First-principles data

Within r²SCAN+rVV10, PdTlPb2I (P4/mmm, #123) is found to have a net spin moment of 0.00 Bohr magnetons per atom. Within r²SCAN, PdAu2O4 (Cmmm, #65) is found to have a net spin moment of 0.00 Bohr magnetons per atom. Within r²SCAN, CsU2O6Cl (Cmmm, #65) is found to have a net spin moment of 0.00 Bohr magnetons per atom. LaNi3Be2 (P6/mmm) was studied in r²SCAN, where its net spin moment equals 0.00 Bohr magnetons per atom. Within r²SCAN+U, NaMnCl3 (P6322) is found to have a net spin moment of 0.00 Bohr magnetons per atom. Cs2LiAgPo2 (P-4m2, #115) was studied in r²SCAN+rVV10, where its net spin moment equals 0.00 Bohr magnetons per atom. CsGdSe2 (R-3m, #166) was studied in GGA-PBE, where its net spin moment equals 0.00 Bohr magnetons per atom. Ca2Sn2Ge3O12 (I41/acd) was studied in r²SCANh, where its net spin moment equals 0.00 Bohr magnetons per atom. Within r²SCAN, Cs2NaTaS4 (C2/c) is found to have a net spin moment of 0.00 Bohr magnetons per atom. GdTi6Sn4 (R-3m, #166) was studied in r²SCAN, where its net spin moment equals 0.05 Bohr magnetons per atom. Within r²SCAN+rVV10, Ba2SnSb2 (Immm, #71) is found to have a net spin moment of 0.00 Bohr magnetons per atom. CsPaF6 (P-31c, #163) was studied in r²SCAN+rVV10, where its net spin moment equals 0.00 Bohr magnetons per atom. KNa3Pb4O6 (R3, #146) was studied in r²SCAN, where its net spin moment equals 0.00 Bohr magnetons per atom. BaIBr (barium bromoiodide) (Pnma, #62) was studied in r²SCAN+rVV10, where its net spin moment equals 0.00 Bohr magnetons per atom. In experiments on HgCr2Se4 (Fd-3m), the saturation moment per atom is 0.806 μB (spinel). HgCr2Se4 (mercury chromium selenide) (Fd-3m, #227) was studied in HSE, where its net spin moment equals 0.86 Bohr magnetons per atom. Within r²SCAN, RuTeSe (P2_13, #198) is found to have a net spin moment of 0.00 Bohr magnetons per atom.